First-principles data

β-boron trioxide (No. 36), (100) face, top layer O, then B, from the bulk band edges by DFT-r2SCAN => surface ionisation energy 9.35 eV
tetragonal Rb2CoF4 (No. 139), (100) face, top layer Rb2CoF4, then Rb2CoF4 by r²SCAN+U => atom-projected moment m of the Co atoms closest to the surface 2.57 μB